Formula; Space group; Theory; Result
CoU2O6; P321; r2SCAN+U; "average on-site harmonic force constant for cobalt 148 N/m; average on-site harmonic force constant for uranium 424 N/m; average on-site harmonic force constant for oxygen 146 N/m"
ordered AgTe0.5SeS0.5; Cc; r2SCAN+rVV10; "average on-site harmonic force constant for silver 45 N/m; average on-site harmonic force constant for tellurium 146 N/m; average on-site harmonic force constant for selenium 84 N/m; average on-site harmonic force constant for sulfur 102 N/m"
AgTiF6; P-1; r2SCAN; "average on-site harmonic force constant for silver 201 N/m; average on-site harmonic force constant for titanium 448 N/m; average on-site harmonic force constant for fluorine 124 N/m"
Cr3Si-type Mo3Al; -; r2SCAN; "average on-site harmonic force constant for molybdenum 244 N/m; average on-site harmonic force constant for aluminum 176 N/m"
kröhnkite-type Na2Cd(SeO4)2·2H2O; -; r2SCAN; "average on-site harmonic force constant for sodium 38 N/m; average on-site harmonic force constant for cadmium 146 N/m; average on-site harmonic force constant for hydrogen 250 N/m; average on-site harmonic force constant for selenium 950 N/m; average on-site harmonic force constant for oxygen 315 N/m"
RbVO(PO4); P2_12_12_1; r2SCAN+U; "average on-site harmonic force constant for rubidium 40 N/m; average on-site harmonic force constant for vanadium 586 N/m; average on-site harmonic force constant for phosphorus 1006 N/m; average on-site harmonic force constant for oxygen 332 N/m"
C14 TaMn2; -; r2SCAN; "average on-site harmonic force constant for tantalum 173 N/m; average on-site harmonic force constant for manganese 174 N/m"
Ba10(PO4)6S; P-3; r2SCAN; "average on-site harmonic force constant for barium 101 N/m; average on-site harmonic force constant for phosphorus 984 N/m; average on-site harmonic force constant for oxygen 299 N/m; average on-site harmonic force constant for sulfur 76 N/m"
Ba2MnScTe5; Cmc2_1; r2SCAN+rVV10; "average on-site harmonic force constant for barium 60 N/m; average on-site harmonic force constant for manganese 102 N/m; average on-site harmonic force constant for scandium 77 N/m; average on-site harmonic force constant for tellurium 71 N/m"
Ba7Br2Cl12; P-6; r2SCAN+rVV10; "average on-site harmonic force constant for barium 74 N/m; average on-site harmonic force constant for bromine 17 N/m; average on-site harmonic force constant for chlorine 54 N/m"
NbOI3; C2; r2SCAN+rVV10; "average on-site harmonic force constant for niobium 307 N/m; average on-site harmonic force constant for oxygen 204 N/m; average on-site harmonic force constant for iodine 74 N/m"
CrS2; R3m; r2SCAN+rVV10; "average on-site harmonic force constant for chromium 290 N/m; average on-site harmonic force constant for sulfur 172 N/m"
BaMg2P2; P-3m1; r2SCAN+rVV10; "average on-site harmonic force constant for barium 74 N/m; average on-site harmonic force constant for magnesium 90 N/m; average on-site harmonic force constant for phosphorus 110 N/m"
BaCuCrTe3; P2_1/m; r2SCAN+rVV10; "average on-site harmonic force constant for barium 62 N/m; average on-site harmonic force constant for copper 54 N/m; average on-site harmonic force constant for chromium 119 N/m; average on-site harmonic force constant for tellurium 95 N/m"